First-principles data

crystal, symmetry, method, result
ZrTiPd2Si4, "P4mm, No. 99", r2SCAN, conventional cell volume 124.0 Å³; number of formula units Z 1; volume per atom 15.49 Å³
Ti17O47, "P2/m, No. 10", PBEsol, conventional cell volume (64 atoms) 853.6 Å³
GaSe, "P6_3/mmc, No. 194", PW91, volume of the conventional unit cell 85.77 Å³; number of atoms in the cell 4
Zr2Si, "P-62m, No. 189", LDA, unit cell volume (Z = 3) 169.6 Å³
AuNiSb, "F-43m, No. 216", PBEsol, cell volume V 215.3 Å³; number of atoms in the cell 12
Sc24In7AsS48, "R3, No. 146", r2SCANh, volume of the unit cell (hexagonal axes) 5119 Å³; number of formula units Z 3; volume per atom 21.33 Å³
Li2AuB2, P-6m2, r2SCAN, conventional cell volume 57.20 Å³; number of formula units Z 1
orthorhombic Ti3Sn, -, r2SCAN, unit cell volume (16 atoms) 285.3 Å³; volume per atom 17.83 Å³
CdMoF6, "P6_3/mmc, No. 194", r2SCAN, unit cell volume 251.4 Å³; number of atoms in the cell 16
CaNi2P2, I4/mmm, LDA, unit cell volume (10 atoms) 134.3 Å³; volume per atom 13.43 Å³
La5CuCd4, "P4/mmm, No. 123", r2SCAN, volume of the unit cell (10 atoms) 290.1 Å³
face-centered cubic Sr, -, LDA, volume of the unit cell 183.2 Å³; number of atoms in the cell 4
ZnV2O6, "Amm2, No. 38", r2SCAN, unit-cell volume (Z = 2) 266.9 Å³
InAsO4, "P3_121, No. 152", PBEsol, unit cell volume (18 atoms) 269.0 Å³
ordered In0.5Al0.5, "R-3m, No. 166", PBE, "conventional cell volume (hexagonal axes, 6 atoms) 132.3 Å³"
HfNb2TiN2, Pm, PBEsol, unit-cell volume 79.78 Å³; number of formula units Z 1
CrIr3, "Pm-3m, No. 221", PBE, volume of the unit cell (Z = 1) 55.72 Å³
FeNi3S4, "P-43m, No. 215", MACE-MPA-0 (machine-learned potential), unit-cell volume 132.3 Å³; number of atoms in the cell 8
ordered Si0.5Ge0.5, "R-3m, No. 166", PBEsol, conventional cell volume (hexagonal axes) 257.8 Å³; number of atoms in the cell 12
CaPb3, "Pm-3m, No. 221", PET-OMat-S (machine-learned potential), cell volume (4 atoms) 122.6 Å³; volume per atom 30.65 Å³
Ca4MgAu, "F-43m, No. 216", r2SCAN, unit cell volume 3133 Å³; number of atoms in the cell 96
Ti4NbN4, "I4/m, No. 87", MACE-MPA-0 (machine-learned potential), volume of the unit cell (Z = 2) 194.6 Å³
Bi3InS6, R3m, HSE06+D3, volume of the unit cell (hexagonal axes) 762.9 Å³; number of formula units Z 3; volume per atom 25.43 Å³
In, "P6_3/m, No. 176", PET-OMat-S (machine-learned potential), unit cell volume (12 atoms) 353.4 Å³
ordered Sc0.5Al0.5BN2, "Pm, No. 6", r2SCAN, unit cell volume (8 atoms) 70.83 Å³
ordered SnS1.5Te0.5, "P3m1, No. 156", optB88-vdW, volume of the unit cell (6 atoms) 155.6 Å³
Pb2HgSnSe4, "P2/m, No. 10", HISS, volume of the conventional unit cell (Z = 1) 216.2 Å³
Ca2YSi5, "Amm2, No. 38", r2SCAN+rVV10, cell volume V 337.4 Å³; number of atoms in the cell 16
SrClI, "C2/m, No. 12", r2SCAN+rVV10, unit cell volume (12 atoms) 432.1 Å³
Mg6CrS8, "Fm-3m, No. 225", r2SCAN, unit cell volume 1097 Å³; number of formula units Z 4; volume per atom 18.29 Å³
K3Na(NO3)4, "R3, No. 146", r2SCANh, unit cell volume (hexagonal axes) 858.6 Å³; number of formula units Z 3
zinc blende ZnS, "F-43m, No. 216", PBEsol, volume of the unit cell (Z = 4) 153.8 Å³; volume per atom 19.23 Å³